DFT results

Compound, Symmetry, Case, Method, Remark, Electronic specific-heat coefficient γ [mJ/(mol K²)]
VMn2Sn, P4/mmm, -, PBEsol+DMFT, -, 40.72
ZrRhCoAl, F-43m, -, PBEsol+DMFT, not the ground state, 21.004
Heusler NbCo2Sn, -, -, PBEsol+DMFT, -, 31.864
ZrCo5NiGe6, Cmm2, -2% isotropic strain within the (010) plane, PBEsol+DMFT, -, 41.34
Y3RhAl3Sn2, P-62m, -, PBEsol+DMFT, -, 5.931
Zr2VW3, P4/mmm, -, PBEsol+DMFT, -, 20.622
Pd2CoNiSb8, P-1, -, PBEsol+DMFT, -, 13.55
LaRu2Zn2C, P4/mmm, -, PBEsol+DMFT, -, 7.248
Ta5Fe, P4/mmm, +2.4% isotropic strain within the (100) plane, PBEsol+DMFT, -, 16.446
Ni5SbTe2, I4/mmm, -, PBEsol+DMFT, -, 15.584
Co6CdHg2Si3, Cmmm, -, PBEsol+DMFT, -, 24.05
Ti4ZnAlN2, P-6m2, -, PBEsol+DMFT, -, 8.856